Simulation summary

PBEsol run on tetragonal AgO4PZn [I-4] finished: max. longitudinal piezoelectric e coefficient = 0.66 C/m2, largest longitudinal piezoelectric strain constant d33* = 17.2 pC/N, maximum longitudinal piezoelectric voltage coefficient = 198.6 mV m/N, largest shear piezoelectric strain coefficient in any orientation = 53.7 pC/N, hydrostatic piezoelectric charge coefficient = 0.0 pC/N, maximum thickness-extensional electromechanical coupling coefficient k_t² = 6.6 %